[r2SCAN meta-GGA] tetragonal BeZn3S4 in P-4m2: volume of the unit cell = 145.7 Å³, number of formula units Z = 1
[r2SCAN meta-GGA] orthorhombic Ge5Si in Imm2: cell volume = 267.7 Å³, number of atoms in the cell = 12, volume per atom = 22.31 Å³
[r2SCAN-L] Sc2ZnO4 in R3m: volume of the conventional unit cell (hexagonal axes, 21 atoms) = 258.6 Å³, volume per atom = 12.31 Å³
[r2SCAN+rVV10] C10H13Cl3S2Se in P-1: volume of the conventional unit cell (Z = 2) = 707.0 Å³
[AM05] rhombohedral LiNbO3 in R3c: unit cell volume (hexagonal axes, Z = 6) = 317.9 Å³, volume per atom = 10.60 Å³
[MACE-MPA-0 (machine-learned potential)] hcp Co in P63/mmc: unit-cell volume = 21.73 Å³, number of atoms in the cell = 2
[DFT-LDA] monoclinic Cs2Pb2Br3Cl3 in Cm (remark: doubtful: it relaxed to a cell whose proportions differ from the given one's by over 8%): conventional cell volume = 650.6 Å³, number of formula units Z = 2, volume per atom = 32.53 Å³
[r2SCAN+rVV10] NaOH·2H2O in Cm: unit cell volume (18 atoms) = 141.1 Å³, volume per atom = 7.840 Å³
[HSE06 hybrid DFT] orthorhombic Cs2PdH3Cl in Amm2: conventional cell volume (Z = 2) = 369.9 Å³
[r2SCAN meta-GGA] BaCN2 in I4/mcm: cell volume V = 261.4 Å³, number of atoms in the cell = 16
[MACE-MPA-0 (machine-learned potential)] monoclinic Ta2TiCN2 in Pm: conventional cell volume = 68.20 Å³, number of atoms in the cell = 6, volume per atom = 11.37 Å³
[MACE-MPA-0 (machine-learned potential)] Ba3GeS4O in R3m: unit cell volume (hexagonal axes, Z = 3) = 793.2 Å³
[GGA-PBEsol] CaCoB4 in Cmmm: unit-cell volume (24 atoms) = 219.1 Å³, volume per atom = 9.130 Å³
[GGA-PBEsol] RuIr in P4/mmm: unit cell volume = 27.40 Å³, number of formula units Z = 1
[r2SCAN meta-GGA] cubic MoCr4Al in F-43m: volume of the unit cell (24 atoms) = 303.8 Å³, volume per atom = 12.66 Å³
[HISS+SOC] tetragonal ZrIr2Co in P4/mmm: cell volume = 58.26 Å³, number of atoms in the cell = 4
[r2SCAN meta-GGA] tetragonal HgCu2SbS4 in I-42m: volume of the unit cell (Z = 2) = 352.0 Å³, volume per atom = 22.00 Å³
[GGA-PBEsol] L11 PtCu: unit cell volume (hexagonal axes) = 80.39 Å³, number of atoms in the cell = 6
[r2SCAN meta-GGA] monoclinic Ni4BeB4 in C2/c: unit cell volume = 281.2 Å³, number of formula units Z = 4, volume per atom = 7.810 Å³
[MACE-MPA-0 (machine-learned potential)] AgCd2AlO4 in I-42m: unit cell volume = 239.6 Å³, number of formula units Z = 2
[PBEsol+D3(BJ)] cubic Cd3HgTe4 in P-43m: volume of the conventional unit cell (8 atoms) = 263.4 Å³, volume per atom = 32.92 Å³
[GGA-PBEsol] monoclinic Al3InN2PAs in Cm: unit cell volume (16 atoms) = 261.5 Å³
[PET-OMat-S (machine-learned potential)] tetragonal Co2NiFe in P4/mmm: volume of the unit cell = 44.04 Å³, number of atoms in the cell = 4
[GGA-PBE] orthorhombic MgP2O5F2 in Fdd2: unit-cell volume (80 atoms) = 2227 Å³